DFT results

Li$_{2}$Ti$_{2}$Ir$_{2}$GaSi (P-4m2), Mössbauer hyperfine parameters of 193Ir by DFT (r2SCAN) → isomeric shift of iridium referred to Ir metal 1.17 mm/s
Cs$_{2}$LiIrCl$_{6}$ (P-3m1), Mössbauer hyperfine parameters of 193Ir by r2SCAN+rVV10 → isomeric shift of iridium referred to Ir metal -2.02 mm/s